DFT results

Task: estimate the r2SCAN result for FeIrSi2Y2 (space group P-4m2, no. 115).
Answer: ρλ along the worst axis 33.3 ×10⁻¹⁶ Ω m² and spin polarization P of the electric current 13 %

Q: What does r2SCAN give for KO7SbZn4 (space group P6_3mc, no. 186) (remark: without LO-TO splitting)?
A: The highest-frequency Γ mode without LO–TO splitting is 700 cm-1.

Task: estimate the r2SCAN result for NbMoZn4 (space group F-43m).
Answer: orbital-resolved DOS at EF for Nb 4d (eV⁻¹ per Nb atom) 0.58, orbital-resolved DOS at EF for Mo 4d (eV⁻¹ per Mo atom) 0.86 and orbital-resolved DOS at EF for Zn 3d (eV⁻¹ per Zn atom) 0.018

Task: estimate the r2SCAN result for Cu2O19Rb2Si8 (space group P2_1/m, no. 11).
Answer: stiffness matrix element C46 -3.5 GPa